SrCa2F6 [I4/mmm], electrons by HSE06 with spin–orbit coupling -> highest power factor over relaxation time (300 K) 3.1 ×10¹⁰ W/(m K² s), highest power factor over relaxation time (600 K) 8.7 ×10¹⁰ W/(m K² s), highest power factor over relaxation time (900 K) 15 ×10¹⁰ W/(m K² s)
MgPSe2S [C2/m], holes by HSE06 with spin–orbit coupling -> highest power factor over relaxation time (300 K) 11 ×10¹⁰ W/(m K² s), highest power factor over relaxation time (600 K) 21 ×10¹⁰ W/(m K² s), highest power factor over relaxation time (900 K) 27 ×10¹⁰ W/(m K² s)
tetragonal ordered Mg0.5Zn0.5Te [I-42d, #122], negative charge carriers (e⁻) by HSE06 with spin–orbit coupling -> highest power factor over relaxation time (with a coefficient of at least 100 microvolt per K, 300 K) 1.6 ×10¹⁰ W/(m K² s)
CaSeF6 [R-3], electrons by r²SCAN with spin–orbit coupling -> highest power factor over relaxation time (300 K) 16 ×10¹⁰ W/(m K² s), highest power factor over relaxation time (600 K) 20 ×10¹⁰ W/(m K² s), highest power factor over relaxation time (900 K) 18 ×10¹⁰ W/(m K² s)